DFT results

When ordered Rb1.5Li0.5CrO4 (space group P-3m1, #164) is calculated with r2SCAN, the Rb 4p orbital occupancy per atom is 6.0, the band center ε_4p − E_VBM of occupied Rb states is -8.20 eV, the Cr 3d orbital occupancy per atom is 3.9, the band center ε_3d − E_VBM of occupied Cr states is -3.28 eV, the O 2p orbital occupancy per atom is 4.8 and the band center ε_2p − E_VBM of occupied O states is -1.69 eV. We ran r2SCAN on YOF (space group Pnma) and found that its Y 4d orbital occupancy per atom is 1.1, its band center ε_4d − E_VBM of occupied Y states is -2.43 eV, its O 2p orbital occupancy per atom is 5.0, its band center ε_2p − E_VBM of occupied O states is -0.99 eV, its F 2p orbital occupancy per atom is 5.6 and its band center ε_2p − E_VBM of occupied F states is -4.05 eV. We ran r2SCAN on Pt2RhSnY3Zn2 (space group Amm2, #38) and found that its Y 4d orbital occupancy per atom is 2.1, its mean energy of the filled yttrium 4d states measured from the Fermi level is -2.70 eV, its Rh 4d orbital occupancy per atom is 8.6, its mean energy of the filled rhodium 4d states measured from the Fermi level is -2.34 eV, its Pt 5d orbital occupancy per atom is 9.1 and its mean energy of the filled platinum 5d states measured from the Fermi level is -3.56 eV. We ran r2SCAN on Ga3Ni12Pt (space group P4/mmm, #123) and found that its Ni 3d orbital occupancy per atom is 8.8, its mean energy of the filled nickel 3d states measured from the Fermi level is -2.07 eV, its Pt 5d orbital occupancy per atom is 9.0, its mean energy of the filled platinum 5d states measured from the Fermi level is -4.19 eV, its Ga 4s orbital occupancy per atom is 1.3 and its mean energy of the filled gallium 4s states measured from the Fermi level is -7.60 eV. When AgCr2O8Y (space group I-4, #82) is calculated with r2SCAN, the O 2p orbital occupancy per atom is 4.7 and the band center ε_2p − E_VBM of occupied O states is -3.11 eV. We ran r²SCAN+rVV10 on KNaHgBr4 (space group P21/m) and found that its K 3p orbital occupancy per atom is 6.0, its band center ε_3p − E_VBM of occupied K states is -12.26 eV, its Hg 5d orbital occupancy per atom is 10, its band center ε_5d − E_VBM of occupied Hg states is -5.62 eV, its Br 4p orbital occupancy per atom is 5.6 and its band center ε_4p − E_VBM of occupied Br states is -1.26 eV. We ran r2SCAN on Zr4AuSnC2 (space group P-6m2) and found that its Zr 4d orbital occupancy per atom is 2.9, its mean energy of the filled zirconium 4d states measured from the Fermi level is -2.69 eV, its Au 5d orbital occupancy per atom is 9.6, its mean energy of the filled gold 5d states measured from the Fermi level is -4.80 eV, its Sn 5s orbital occupancy per atom is 1.4 and its mean energy of the filled tin 5s states measured from the Fermi level is -7.57 eV. We ran r²SCAN+rVV10 on ordered Cd0.8Zn0.2Se (space group R3m, #160) and found that its Cd 4d orbital occupancy per atom is 10, its band center ε_4d − E_VBM of occupied Cd states is -7.91 eV, its Zn 3d orbital occupancy per atom is 10, its band center ε_3d − E_VBM of occupied Zn states is -6.40 eV, its Se 4p orbital occupancy per atom is 5.2 and its band center ε_4p − E_VBM of occupied Se states is -2.14 eV.